Calculated properties

With r2SCAN, we obtain for Y3Ru2Ga4 (space group C2/m) an average QTAIM atomic volume of Y of 16.4 Å3, an average QTAIM atomic volume of Ru of 25.6 Å3 and an average QTAIM atomic volume of Ga of 19.7 Å3. With r2SCAN, we obtain for Mg3Pd2Ga9 (space group Immm) an average QTAIM atomic volume of Mg of 6.7 Å3, an average QTAIM atomic volume of Pd of 20.4 Å3 and an average QTAIM atomic volume of Ga of 19.7 Å3. With r2SCAN, we obtain for BaSr2In (space group Immm) an average QTAIM atomic volume of Ba of 39.9 Å3, an average QTAIM atomic volume of Sr of 40.1 Å3 and an average QTAIM atomic volume of In of 67.3 Å3. Calculations on GdSi3N5 (space group P212121) with r2SCAN yield an average QTAIM atomic volume of Gd of 15.9 Å3, an average QTAIM atomic volume of Si of 3.1 Å3 and an average QTAIM atomic volume of N of 15.5 Å3. With r2SCAN, we obtain for LaFeGa2 (space group Cmmm) an average QTAIM atomic volume of La of 23.4 Å3, an average QTAIM atomic volume of Fe of 16.2 Å3 and an average QTAIM atomic volume of Ga of 22.2 Å3. With r2SCAN+rVV10, we obtain for RbCuAu2S2 (space group C2/m) an average QTAIM atomic volume of Rb of 27.3 Å3, an average QTAIM atomic volume of Cu of 16.2 Å3, an average QTAIM atomic volume of Au of 28.4 Å3 and an average QTAIM atomic volume of S of 25.6 Å3. Calculations on C7H7Br (space group P21) with r2SCAN+rVV10 yield an average QTAIM atomic volume of C of 10.7 Å3, an average QTAIM atomic volume of H of 6.4 Å3 and an average QTAIM atomic volume of Br of 36.0 Å3. With r2SCAN, we obtain for Ca3Cu6Ga2 (space group Im-3m) an average QTAIM atomic volume of Ca of 14.5 Å3, an average QTAIM atomic volume of Cu of 16.9 Å3 and an average QTAIM atomic volume of Ga of 22.0 Å3.